DFT results

V2IrN (R-3m, rhombohedral) / r2SCAN meta-GGA / E_f -0.9 eV/atom
lanthanum orthotellurate (La2TeO6) (P212121, orthorhombic), hole carriers / HSE06+SOC (remark: The holes are so heavy that they may hop rather than move in bands, which the calculation assumes) / Seebeck coefficient α for a doping density of 1e+18/cm³ at 600 K 800 μV K⁻¹ / Seebeck coefficient α for a doping density of 1e+19/cm³ at 600 K 602 μV K⁻¹ / Seebeck coefficient α for a doping density of 1e+20/cm³ at 600 K 403 μV K⁻¹ / Seebeck coefficient α for a doping density of 1e+21/cm³ at 600 K 202 μV K⁻¹
CaMgAu2Zn2 (P-3m1, trigonal) / r2SCAN meta-GGA / worst-axis resistivity scaling figure of merit ρ0 × λ 15.2 ×10⁻¹⁶ Ω m²
Ra3PoSe2 (P-3m1, trigonal) / r2SCAN+rVV10 / energy separation ΔE to the next valence band 0.00 eV
MgRhCuSn (F-43m, cubic) / r2SCAN meta-GGA (remark: metallic, and in good metals electrons carry most of the heat) / Pugh ratio (K/G) 3.34 / longitudinal acoustic velocity 4.69 km s⁻¹ / shear wave velocity 2.17 km s⁻¹ / mean sound velocity vm 2.44 km s⁻¹ / Debye characteristic temperature 290 K / κL,min 0.80 W m⁻¹ K⁻¹
CoNiSi4 (P4/mmm, tetragonal) / r2SCAN meta-GGA / N(EF) 0.17 per eV per atom
Mg3CuZn2 (Cmcm, orthorhombic) / r2SCAN meta-GGA / interstitial electron count per f.u. 0.20
alpha-trisilicon tetranitride (P31c, trigonal) / r2SCAN meta-GGA / energy above the convex hull 0.0 meV/atom / cohesive energy 6.02 eV/atom / density ρ 3.19 g/cm3; vs lab value: cohesive energy 3993.2 kJ/mol (α), density 3.18 g/cm³ (α, x-ray diffraction)
Sr5LaTe6 (C2/m, monoclinic) / r2SCAN+rVV10 / incompressibility 40 GPa
Cs3Bi2P3S12 (P21/c, monoclinic) / r2SCAN+rVV10 / calculated min. direct gap 2.35 eV / calculated Eg^SOC 1.78 eV
Y2Mo4Cu3C3 (C2/c, monoclinic) / r2SCAN meta-GGA / electric field gradient (EFG) Vzz at yttrium nuclei 9.76 ×10²¹ V/m² / asymmetry parameter η of the Y EFG tensor 0.21
MgMnO(AsO4) (P212121, orthorhombic) / r2SCAN+U / C11 122 GPa / C12 24.3 GPa / C13 62.8 GPa / C22 71.0 GPa / C23 55.6 GPa / C33 135 GPa
ScTiFeSi2 (C2/m, monoclinic) / r2SCAN meta-GGA / dNN(Fe–Si) 2.23 Å / dNN(Ti–Si) 2.65 Å / dNN(Sc–Si) 2.68 Å
BeSiSb2 (I-42d), at 300 K / r2SCAN+rVV10 / median mean free path of heat-carrying phonons 310 nm / median heat-carrier speed 2.5 km s⁻¹ / κ-weighted median phonon relaxation time 130 ps
TlAs2O6 (P-31m, trigonal) / r2SCAN meta-GGA / mean Bader effective charge QB of Tl 1.34 e / mean Bader effective charge QB of As 2.87 e / mean Bader effective charge QB of O -1.18 e
tetragonal Nb5Si3 (100) covered by rock-salt TbTe (100) / r2SCAN+rVV10 / minimum interfacial distance 2.87 Å